Boltzmann equation in the hybrid HSE06 gives crednerite MnCuO2 a fraction of the lattice thermal conductivity due to wave-like tunneling at room temperature with the HSE06 hybrid functional of 0.53 % and a mean relative phonon linewidth at room temperature (HSE06) of 1.7 %.